Simulation summary

Compound	Space group	Theory	Result
NaPtIrO4	Imma	DFT (r2SCAN)	electron band mass 0.80 mₑ
ScNpZrO6	P42nm	r²SCAN shifted to the HSE06 gap	zero-frequency electronic refractive index 2.06; ε_inf 4.24; n(589 nm) 2.10; birefringence in the long-wavelength limit 0.154; birefringence value (Δn) at λ = 589 nm 0.162; Abbe number 31
ordered Ba0.5Ca0.5MnCl4	P-3, trigonal	hybrid DFT (HSE06)	calculated VBM–CBM gap 5.45 eV
monoclinic GeP	C2/m	r²SCAN+rVV10	gravimetric heat capacity at constant volume (298 K) 0.423 kJ/(kg K)